DFT results

Formula & Symmetry & Theory & Result \\
\hline
Li$_{3}$PO$_{2}$F$_{4}$ & I$\bar{4}$2m & HSE06 hybrid DFT & unit cell volume (Z = 4) 496.8 Å³ \\
monoclinic UCu2P2O10 & C2/m, #12 & DFT (PBEsol) & cell volume V (30 atoms) 392.4 Å³; volume per atom 13.08 Å³ \\
HgLi$_{2}$Na$_{5}$ & Pmma & r2SCAN meta-GGA & volume of the unit cell 473.6 Å³; number of formula units Z 2 \\
Zn$_{2}$Mo$_{3}$N & P4$_{1}$32 & r2SCAN meta-GGA & cell volume V (24 atoms) 310.6 Å³; volume per atom 12.94 Å³ \\
VGe2 & Fddd & OFR2 & unit cell volume (Z = 8) 344.8 Å³; volume per atom 14.37 Å³ \\
cubic perovskite yttrium orthoaluminate & - & DFT (PBEsol) & unit cell volume 49.80 Å³; number of atoms in the cell 5; volume per atom 9.959 Å³ \\
NaLaOSe & P4/nmm & vdW-DF-C09 & cell volume V (8 atoms) 166.6 Å³ \\
Pb3SeTe2 & P-3m1 & r2SCAN meta-GGA & cell volume (6 atoms) 198.0 Å³ \\
D03 trimanganese silicide & - & rVV10 & unit cell volume (16 atoms) 178.9 Å³ \\
TiCrNa$_{2}$O$_{4}$ & C2/m & r²SCAN+U & volume of the conventional unit cell (16 atoms) 169.4 Å³; volume per atom 10.59 Å³ \\
triclinic CrTiF8 & P-1, #2 & r²SCAN+U+rVV10 & cell volume V (40 atoms) 484.8 Å³ \\
Si$_{2}$Br & R$\bar{3}$m & rev-vdW-DF2 & volume of the conventional unit cell (hexagonal axes) 444.6 Å³; number of atoms in the cell 18 \\
Al$_{2}$Ru & P4/mmm & PET-OMAD-S (machine-learned potential) & volume of the unit cell (3 atoms) 49.52 Å³; volume per atom 16.51 Å³ \\
chalcopyrite silver aluminium sulfide & - & r²SCAN+rVV10 & unit-cell volume 335.4 Å³; number of formula units Z 4 \\
Pt$_{5}$IrMo$_{2}$ & Amm2 & r2SCAN meta-GGA & unit cell volume (Z = 2) 242.5 Å³ \\
Ba3MgO & Pm-3m & r2SCAN meta-GGA & unit cell volume 175.0 Å³; number of atoms in the cell 5 \\
SnCd$_{2}$SiAs$_{4}$ & I$\bar{4}$ & r²SCAN+rVV10 & unit cell volume 412.2 Å³; number of formula units Z 2 \\
FeCoF$_{6}$ & P2$_{1}$/c & r²SCAN+U & volume of the unit cell 203.7 Å³; number of atoms in the cell 16; volume per atom 12.73 Å³ \\
zinc-blende CdSe & F-43m & DFT (PBEsol) & conventional cell volume (8 atoms) 224.1 Å³ \\
Al$_{3}$GaGe$_{4}$As$_{4}$O$_{24}$ & Cmm2 & r²SCAN+rVV10 & unit cell volume 653.0 Å³; number of formula units Z 2 \\
HfSiC$_{2}$ & P$\bar{4}$m2 & HSE06 hybrid DFT & unit-cell volume (4 atoms) 52.27 Å³ \\
wurtzite zinc sulphide & P6$_{3}$mc & r²SCAN+rVV10 & unit cell volume 77.44 Å³; number of formula units Z 2 \\
Ga$_{2}$InP$_{3}$ & I$\bar{4}$m2 & GFN1-xTB (tight binding) & unit cell volume 281.1 Å³; number of formula units Z 2; volume per atom 23.43 Å³ \\
Rb2B2S3O13 & C2 & r2SCAN meta-GGA & unit-cell volume 552.8 Å³; number of formula units Z 2 \\